Calculated properties

DFT-PBEsol predicts that orthorhombic Au$_4$Rb$_4$Se$_2$TeS in Imm2 has a m$_h$* (harmonic average over directions) of 0.704 m₀, a maximum phonon frequency at Γ (simulation cell) of 330.4 1/cm and an alloy formation enthalpy from the Amm2 parent compounds Rb$_2$Au$_2$SeTe and Rb$_2$Au$_2$SeS of 1.029 meV per atom.